Computed values

| Compound | Space group | Theory | Result |
|---|---|---|---|
| Ca5Mn4O9 | Cm | r2SCAN+U | u_rms(Ca) along a at 298 K 0.072 Å; r.m.s. amplitude of vibration of calcium parallel to the b axis at 298 K 0.068 Å; rms thermal displacement of Ca atoms parallel to c at 298 K 0.071 Å; u_rms(Mn) along a at 298 K 0.081 Å; r.m.s. amplitude of vibration of manganese parallel to the b axis at 298 K 0.089 Å; rms thermal displacement of Mn atoms parallel to c at 298 K 0.082 Å |
| Sb2SeTe2 | R3m | r2SCAN+rVV10 | rms thermal displacement of Sb atoms parallel to c at 298 K 0.158 Å; rms displacement of Sb perpendicular to c at 298 K 0.129 Å; rms thermal displacement of Te atoms parallel to c at 298 K 0.117 Å; rms displacement of Te perpendicular to c at 298 K 0.108 Å; rms thermal displacement of Se atoms parallel to c at 298 K 0.117 Å; rms displacement of Se perpendicular to c at 298 K 0.130 Å |
| HfMg2MnO6 | R3 | r2SCAN+U | rms thermal displacement of O atoms parallel to c at 298 K 0.071 Å; rms displacement of O perpendicular to c at 298 K 0.067 Å |
| InLiMo3O8 | P3m1 | r2SCAN+U | rms thermal displacement of Li atoms parallel to c at 298 K 0.077 Å; rms displacement of Li perpendicular to c at 298 K 0.106 Å; rms thermal displacement of In atoms parallel to c at 298 K 0.056 Å; rms displacement of In perpendicular to c at 298 K 0.061 Å; rms thermal displacement of Mo atoms parallel to c at 298 K 0.055 Å; rms displacement of Mo perpendicular to c at 298 K 0.050 Å |
| B4Mn3 | Immm | r²SCAN | u_rms(Mn) along a at 298 K 0.053 Å; r.m.s. amplitude of vibration of manganese parallel to the b axis at 298 K 0.053 Å; rms thermal displacement of Mn atoms parallel to c at 298 K 0.052 Å; u_rms(B) along a at 298 K 0.057 Å; r.m.s. amplitude of vibration of boron parallel to the b axis at 298 K 0.066 Å; rms thermal displacement of B atoms parallel to c at 298 K 0.061 Å |
| CoU2S5 | C2/c | r²SCAN | u_rms(S) along a at 298 K 0.092 Å; r.m.s. amplitude of vibration of sulfur parallel to the b axis at 298 K 0.095 Å; rms thermal displacement of S atoms parallel to c at 298 K 0.092 Å |
| CsY(SeO3)Cl2 | P21/c | r2SCAN+rVV10 | u_rms(Se) along a at 298 K 0.089 Å; r.m.s. amplitude of vibration of selenium parallel to the b axis at 298 K 0.114 Å; rms thermal displacement of Se atoms parallel to c at 298 K 0.135 Å; u_rms(Cl) along a at 298 K 0.167 Å; r.m.s. amplitude of vibration of chlorine parallel to the b axis at 298 K 0.226 Å; rms thermal displacement of Cl atoms parallel to c at 298 K 0.153 Å |
| Na6S4Zn | P6_3mc | r²SCAN | rms thermal displacement of Na atoms parallel to c at 298 K 0.151 Å; rms displacement of Na perpendicular to c at 298 K 0.144 Å; rms thermal displacement of Zn atoms parallel to c at 298 K 0.116 Å; rms displacement of Zn perpendicular to c at 298 K 0.108 Å; rms thermal displacement of S atoms parallel to c at 298 K 0.121 Å; rms displacement of S perpendicular to c at 298 K 0.116 Å |
| Mg3Si2Sr | C2/m | r²SCAN | u_rms(Si) along a at 298 K 0.094 Å; r.m.s. amplitude of vibration of silicon parallel to the b axis at 298 K 0.093 Å; rms thermal displacement of Si atoms parallel to c at 298 K 0.096 Å |
| YMg2Cu9 | P63/mmc | r²SCAN | rms thermal displacement of Y atoms parallel to c at 298 K 0.104 Å; rms displacement of Y perpendicular to c at 298 K 0.085 Å; rms thermal displacement of Mg atoms parallel to c at 298 K 0.097 Å; rms displacement of Mg perpendicular to c at 298 K 0.097 Å; rms thermal displacement of Cu atoms parallel to c at 298 K 0.081 Å; rms displacement of Cu perpendicular to c at 298 K 0.090 Å |
| MgPPd5 | P4/mmm | r²SCAN | rms thermal displacement of Mg atoms parallel to c at 298 K 0.089 Å; rms displacement of Mg perpendicular to c at 298 K 0.090 Å; rms thermal displacement of Pd atoms parallel to c at 298 K 0.075 Å; rms displacement of Pd perpendicular to c at 298 K 0.077 Å; rms thermal displacement of P atoms parallel to c at 298 K 0.079 Å; rms displacement of P perpendicular to c at 298 K 0.070 Å |
| CoH6LiRb2 | P-3m1 | r²SCAN | rms thermal displacement of Rb atoms parallel to c at 298 K 0.172 Å; rms displacement of Rb perpendicular to c at 298 K 0.138 Å; rms thermal displacement of Li atoms parallel to c at 298 K 0.122 Å; rms displacement of Li perpendicular to c at 298 K 0.148 Å; rms thermal displacement of Co atoms parallel to c at 298 K 0.111 Å; rms displacement of Co perpendicular to c at 298 K 0.117 Å |
| CCl2Eu2N2 | C2/m | r²SCAN | u_rms(Eu) along a at 298 K 0.106 Å; r.m.s. amplitude of vibration of europium parallel to the b axis at 298 K 0.101 Å; rms thermal displacement of Eu atoms parallel to c at 298 K 0.109 Å; u_rms(C) along a at 298 K 0.095 Å; r.m.s. amplitude of vibration of carbon parallel to the b axis at 298 K 0.099 Å; rms thermal displacement of C atoms parallel to c at 298 K 0.108 Å |
| MnO6SnTe | P321 | r2SCAN+U | rms thermal displacement of Mn atoms parallel to c at 298 K 0.075 Å; rms displacement of Mn perpendicular to c at 298 K 0.078 Å; rms thermal displacement of Sn atoms parallel to c at 298 K 0.064 Å; rms displacement of Sn perpendicular to c at 298 K 0.058 Å; rms thermal displacement of Te atoms parallel to c at 298 K 0.062 Å; rms displacement of Te perpendicular to c at 298 K 0.054 Å |
| La2MgO6Zr | P2_1/c | r²SCAN | u_rms(Zr) along a at 298 K 0.061 Å; r.m.s. amplitude of vibration of zirconium parallel to the b axis at 298 K 0.061 Å; rms thermal displacement of Zr atoms parallel to c at 298 K 0.061 Å; u_rms(O) along a at 298 K 0.083 Å; r.m.s. amplitude of vibration of oxygen parallel to the b axis at 298 K 0.086 Å; rms thermal displacement of O atoms parallel to c at 298 K 0.085 Å |
| Nb3SiC | Cmcm | r²SCAN | u_rms(Nb) along a at 298 K 0.053 Å; r.m.s. amplitude of vibration of niobium parallel to the b axis at 298 K 0.058 Å; rms thermal displacement of Nb atoms parallel to c at 298 K 0.054 Å; u_rms(Si) along a at 298 K 0.059 Å; r.m.s. amplitude of vibration of silicon parallel to the b axis at 298 K 0.066 Å; rms thermal displacement of Si atoms parallel to c at 298 K 0.060 Å |
| YNbO4 (yttrium niobate) | I4_1/amd | r²SCAN | rms thermal displacement of Y atoms parallel to c at 298 K 0.074 Å; rms displacement of Y perpendicular to c at 298 K 0.075 Å; rms thermal displacement of Nb atoms parallel to c at 298 K 0.063 Å; rms displacement of Nb perpendicular to c at 298 K 0.074 Å; rms thermal displacement of O atoms parallel to c at 298 K 0.102 Å; rms displacement of O perpendicular to c at 298 K 0.109 Å |
| Ba2Bi2Ca | Cmc2_1 | r2SCAN+rVV10 | u_rms(Ba) along a at 298 K 0.125 Å; r.m.s. amplitude of vibration of barium parallel to the b axis at 298 K 0.140 Å; rms thermal displacement of Ba atoms parallel to c at 298 K 0.150 Å; u_rms(Ca) along a at 298 K 0.114 Å; r.m.s. amplitude of vibration of calcium parallel to the b axis at 298 K 0.124 Å; rms thermal displacement of Ca atoms parallel to c at 298 K 0.139 Å |
| BrF6O2Sb | P2/c | r2SCAN+rVV10 | u_rms(Sb) along a at 298 K 0.115 Å; r.m.s. amplitude of vibration of antimony parallel to the b axis at 298 K 0.132 Å; rms thermal displacement of Sb atoms parallel to c at 298 K 0.125 Å; u_rms(Br) along a at 298 K 0.125 Å; r.m.s. amplitude of vibration of bromine parallel to the b axis at 298 K 0.137 Å; rms thermal displacement of Br atoms parallel to c at 298 K 0.143 Å |
| ThSiO4 (thorium orthosilicate) | I4_1/amd | r²SCAN | rms thermal displacement of Th atoms parallel to c at 298 K 0.053 Å; rms displacement of Th perpendicular to c at 298 K 0.063 Å; rms thermal displacement of Si atoms parallel to c at 298 K 0.052 Å; rms displacement of Si perpendicular to c at 298 K 0.067 Å; rms thermal displacement of O atoms parallel to c at 298 K 0.071 Å; rms displacement of O perpendicular to c at 298 K 0.089 Å |
| Er3NiAl3Ge2 | P-62m | r²SCAN | rms thermal displacement of Ge atoms parallel to c at 298 K 0.067 Å; rms displacement of Ge perpendicular to c at 298 K 0.076 Å |
| Cs4F12Fe2KLi | R-3m | r2SCAN+U | rms thermal displacement of Fe atoms parallel to c at 298 K 0.099 Å; rms displacement of Fe perpendicular to c at 298 K 0.106 Å; rms thermal displacement of F atoms parallel to c at 298 K 0.153 Å; rms displacement of F perpendicular to c at 298 K 0.152 Å |
| N2Sc4Se3 | C2/m | r²SCAN | u_rms(Se) along a at 298 K 0.081 Å; r.m.s. amplitude of vibration of selenium parallel to the b axis at 298 K 0.073 Å; rms thermal displacement of Se atoms parallel to c at 298 K 0.090 Å |
| sarcopside-type iron(II) phosphate | - | r2SCAN+U | u_rms(Fe) along a at 298 K 0.082 Å; r.m.s. amplitude of vibration of iron parallel to the b axis at 298 K 0.080 Å; rms thermal displacement of Fe atoms parallel to c at 298 K 0.082 Å; u_rms(P) along a at 298 K 0.072 Å; r.m.s. amplitude of vibration of phosphorus parallel to the b axis at 298 K 0.066 Å; rms thermal displacement of P atoms parallel to c at 298 K 0.071 Å |
| AlB2LiO5 | C2/c | r²SCAN | u_rms(Li) along a at 298 K 0.140 Å; r.m.s. amplitude of vibration of lithium parallel to the b axis at 298 K 0.145 Å; rms thermal displacement of Li atoms parallel to c at 298 K 0.115 Å; u_rms(Al) along a at 298 K 0.094 Å; r.m.s. amplitude of vibration of aluminum parallel to the b axis at 298 K 0.093 Å; rms thermal displacement of Al atoms parallel to c at 298 K 0.083 Å |
| CsCuLa2S3Te | Cmcm | r2SCAN+rVV10 | u_rms(Cs) along a at 298 K 0.142 Å; r.m.s. amplitude of vibration of cesium parallel to the b axis at 298 K 0.130 Å; rms thermal displacement of Cs atoms parallel to c at 298 K 0.125 Å; u_rms(La) along a at 298 K 0.083 Å; r.m.s. amplitude of vibration of lanthanum parallel to the b axis at 298 K 0.094 Å; rms thermal displacement of La atoms parallel to c at 298 K 0.092 Å |
| Na2O7Si2Zn2 | Ama2 | r²SCAN | u_rms(Si) along a at 298 K 0.069 Å; r.m.s. amplitude of vibration of silicon parallel to the b axis at 298 K 0.078 Å; rms thermal displacement of Si atoms parallel to c at 298 K 0.072 Å; u_rms(O) along a at 298 K 0.096 Å; r.m.s. amplitude of vibration of oxygen parallel to the b axis at 298 K 0.098 Å; rms thermal displacement of O atoms parallel to c at 298 K 0.089 Å |
| ordered In0.5Al0.5N | Pna2_1 | r²SCAN | u_rms(In) along a at 298 K 0.064 Å; r.m.s. amplitude of vibration of indium parallel to the b axis at 298 K 0.064 Å; rms thermal displacement of In atoms parallel to c at 298 K 0.066 Å; u_rms(Al) along a at 298 K 0.060 Å; r.m.s. amplitude of vibration of aluminum parallel to the b axis at 298 K 0.059 Å; rms thermal displacement of Al atoms parallel to c at 298 K 0.061 Å |
| Ga4O7Sr | C2/c | r²SCAN | u_rms(O) along a at 298 K 0.109 Å; r.m.s. amplitude of vibration of oxygen parallel to the b axis at 298 K 0.098 Å; rms thermal displacement of O atoms parallel to c at 298 K 0.096 Å |
| FK5O16Pr4Si4 | I-4 | r²SCAN | rms thermal displacement of O atoms parallel to c at 298 K 0.092 Å; rms displacement of O perpendicular to c at 298 K 0.091 Å; rms thermal displacement of F atoms parallel to c at 298 K 0.104 Å; rms displacement of F perpendicular to c at 298 K 0.115 Å |
| RhS4Sb | C2/m | r2SCAN+rVV10 | u_rms(S) along a at 298 K 0.089 Å; r.m.s. amplitude of vibration of sulfur parallel to the b axis at 298 K 0.079 Å; rms thermal displacement of S atoms parallel to c at 298 K 0.081 Å |
| AsCuGeS | R3m | r²SCAN | rms thermal displacement of S atoms parallel to c at 298 K 0.093 Å; rms displacement of S perpendicular to c at 298 K 0.100 Å |